Task: estimate the r²SCAN with HSE06 band edges result for interstitial bismuth in Bi4Ge3O12 in #220.
Answer: unpaired-spin count for q = +3 0.00, unpaired-spin count for q = +1 0.00, unpaired-spin count for q = -1 0.00, unpaired-spin count for q = -2 1 and unpaired-spin count for q = -3 0.00